formula; symmetry; case; method; remark; net spin moment (charge -2) [μB]
hafnium zirconium oxide HfZrO4; Pc, monoclinic; Mg substituting for Hf paired with Sr substituting for Hf (Mg_Hf–Sr_Hf), modeled as an ordered alloy; DFT-HSE06; the host may rearrange around Mg_Hf–Sr_Hf(-2); 0